DFT results

Formula; Space group; Case; Method; Remark; Result
LiBaScSe₃; Cmcm, #63; -; r2SCAN shifted to the HSE06 gap; -; "refractive index at 589 nm (along a) 2.82; refractive index at 589 nm (along b) 2.64; refractive index at 589 nm (along c) 2.74"
BaP₈; P1̄, #2; -; r2SCAN + SOC; The undoped crystal's own electrons and holes change the coefficient by 10 μV/K or more up to 10¹⁸ per cm³ at 900 K, and the second set's often at heavier doping and lower temperature too. Those values hang on the gap, and on giving electrons and holes the same relaxation time. r2SCAN usually makes a gap too narrow. HSE06 gives these bands a gap of 1.44 eV; "undoped Seebeck coefficient (600 K) -103 μV/K; undoped Seebeck coefficient (900 K) -76 μV/K"
C20H44Li2N4; P-1; N vacancy; hybrid DFT (HSE06); further charges may be stable; "transition level above valence band (+1/-1) 2.86 eV; transition level below conduction band (+1/-1) 1.48 eV"
LiAm(CO₃)₂; C2/c, #15; -; DFT (r2SCAN); -; "effective density of valence states at 300 K 6.8e+20 per cm³; distance to the next valence band of its spin 0.00 eV; distance to the valence top of the other spin 1.64 eV"
Sr₂MgBiP; Cmc2₁, #36; n-type carriers; r2SCAN + SOC; The undoped crystal's own electrons and holes change the coefficient by 10 μV/K or more up to 10¹⁸ per cm³ at 900 K, and the second set's often at heavier doping and lower temperature too. Those values hang on the gap, and on giving electrons and holes the same relaxation time. r2SCAN usually makes a gap too narrow. HSE06 gives these bands a gap of 0.95 eV; "highest power factor over relaxation time (300 K) 3.7 ×10¹⁰ W/(m K² s); highest power factor over relaxation time (600 K) 12 ×10¹⁰ W/(m K² s); highest power factor over relaxation time (900 K) 22 ×10¹⁰ W/(m K² s)"
Nb₂MoCu; P4/mmm, #123; -; DFT (r2SCAN); -; "wavelength (dip in reflectance) 470 nm; reflectance (dip in reflectance) 55 %"
Ba2GdAg5Se6; C2/m; -; r2SCAN+rVV10 shifted to the HSE06 gap; -; "refractive index at long wavelengths 2.67; electronic permittivity 7.13; refractive index at 589 nm 2.99; birefringence at long wavelengths 0.096; birefringence at 589 nm 0.084; onset of direct absorption at 1 per μm 2.23 eV"
Na2NiSiO4; Pc; -; r2SCAN+U; -; "density 3.25 g/cm³; energy above competing phases 69 meV/atom"
BaIrO₅; P1̄, #2; -; r2SCAN+D3(BJ); -; formation energy -1.32 eV/atom
Ba₃B₂Hf₃O₁₂; P6̄2m, #189; -; DFT (r2SCAN); doubtful; hole mass (harmonic mean over directions) 2.736 m_e
Fe3Al; Fm-3m; -; r2SCAN+DMFT at 600 K with a fixed double counting; -; "resistivity's change with a tenth of the assumed scattering rate 8 %; paramagnet's power factor at 600 K by DMFT 3.4 μW/(cm K²); paramagnet's electronic thermal conductivity at 600 K by DMFT 7.0 W/(m K)"
CaY₆ThCON₆; P4/mmm, #123; -; r2SCAN+rVV10; -; magnetic moment 0.00 μB/atom